Calculated properties

## Sr2BN2F (space group Pnma)
DFT (r2SCAN) results
vibrational entropy S_vib at T = 50 K: 12.0 J/(mol K)
vibrational entropy S_vib at T = 100 K: 42.0 J/(mol K)
vibrational entropy S_vib at T = 200 K: 99.6 J/(mol K)
vibrational entropy S_vib at T = 298 K: 143.4 J/(mol K)
vibrational entropy S_vib at T = 600 K: 231.6 J/(mol K)
vibrational entropy S_vib at T = 1000 K: 303.0 J/(mol K)

## manganese platinum nitride Mn7PtN2 (space group P4/mmm)
DFT (r2SCAN) results
E_hull: 8 meV per atom
atomisation energy per atom: 4.27 eV/atom
electronic density of states at the Fermi level N(E_F): 0.50 per eV per atom
bare Sommerfeld coefficient: 11.7 mJ/(mol K²)
D_calc: 7.99 g/cc
formation energy per atom including spin-orbit coupling: -0.475 eV/atom

## Sr-Ir-Zn compound Sr2IrZn2 (space group C2/m)
DFT (r2SCAN) results
E_hull: 6 meV per atom
atomisation energy per atom: 3.06 eV/atom
electronic density of states at the Fermi level N(E_F): 0.44 per eV per atom
bare Sommerfeld coefficient: 5.15 mJ/(mol K²)
D_calc: 6.49 g/cc
formation energy per atom including spin-orbit coupling: -0.317 eV/atom

## Ba2AgO2F (space group R-3m)
DFT (r2SCAN) results
isochoric heat capacity C_V at T = 50 K: 55.2 J/(mol K)
isochoric heat capacity C_V at T = 100 K: 91.2 J/(mol K)
isochoric heat capacity C_V at T = 200 K: 123.0 J/(mol K)
isochoric heat capacity C_V at T = 298 K: 135.0 J/(mol K)
isochoric heat capacity C_V at T = 600 K: 145.8 J/(mol K)
isochoric heat capacity C_V at T = 1000 K: 148.2 J/(mol K)

## MgBe2Te3 (space group Cc)
r2SCAN, harmonic, at constant volume results
constant-volume heat capacity at 298 K (r2SCAN, harmonic approximation): 131.4 J/(mol K)

## Ta-Ru compound Ta4Ru (space group I4/m)
PBEsol+DMFT results
coefficient of the T-linear term in the electronic heat capacity: 7.325 mJ/(mol K²)

## Sc(TeO3)F (space group Pnna)
DFT (r2SCAN) results
isochoric heat capacity C_V at T = 50 K: 21.6 J/(mol K)
isochoric heat capacity C_V at T = 100 K: 54.0 J/(mol K)
isochoric heat capacity C_V at T = 200 K: 96.6 J/(mol K)
isochoric heat capacity C_V at T = 298 K: 117.6 J/(mol K)
isochoric heat capacity C_V at T = 600 K: 139.8 J/(mol K)
isochoric heat capacity C_V at T = 1000 K: 145.8 J/(mol K)

## Mg-Rh-Cu compound Mg6RhCu2 (space group P-3m1)
DFT (r2SCAN) results
E_hull: 107 meV per atom
atomisation energy per atom: 2.72 eV/atom
electronic density of states at the Fermi level N(E_F): 0.36 per eV per atom
bare Sommerfeld coefficient: 7.65 mJ/(mol K²)
D_calc: 4.06 g/cc